First-principles data

DD-r2SCANH predicts that Sc4TiO8 (space group C2/m) (+0.75% biaxial strain in the (010) plane) has a calculated lowest direct bandgap of 5.378 eV. PBEsol predicts that Na2ScO6I (space group R-3) has a calculated lowest direct bandgap of 2.398 eV. B1WC gives stannite Ag2CdSnSe4 a calculated lowest direct bandgap of 0.651 eV. vdW-DF-cx predicts that Pb2CdSnSe4 (space group R3m) (+1.6% uniaxial strain along [0001], other dimensions held) has a calculated lowest direct bandgap of 0.515 eV. PBEsol gives Ca3SrO4 (space group Cmmm) a calculated lowest direct bandgap of 3.337 eV. HSE06 predicts that Hg2Mg4SeTe5 (space group P3m1) (under uniaxial strain of +0.8% in the [11-20] direction) has a calculated lowest direct bandgap of 0.676 eV. r2SCANh gives Mg3HgTe4 (space group P-43m) a calculated lowest direct bandgap of 2.040 eV. HSE06 gives CsAlSi (space group P-6m2) (lattice fixed to that of RbAlSi) a calculated lowest direct bandgap of 1.026 eV. HSE06 gives Pt2S3Se (space group Pm) (on the lattice of Sn2S3Se) a calculated lowest direct bandgap of 1.798 eV. B3LYP gives Mg2CdZnO4 (space group P4mm) (-4.5% biaxial strain in (001), no Poisson relaxation) a calculated lowest direct bandgap of 4.282 eV. HSE06 predicts that InAl3P3Sb (space group P3m1) has a calculated lowest direct bandgap of 1.049 eV, a directionally averaged hole effective mass (harmonic mean) of 0.280 m₀, a modulus of rigidity (Hill average) of 39.93 GPa, an E_Hill of 101.5 GPa, a c11 of 130.5 GPa and a c12 of 48.63 GPa. HSE06 predicts that kesterite Cu2CdSnSe4 (space group I-4) has a calculated lowest direct bandgap of 0.741 eV. Experimentally, Cu2CdSnSe4 (tetragonal, I-42m) has a band gap of 0.96 eV.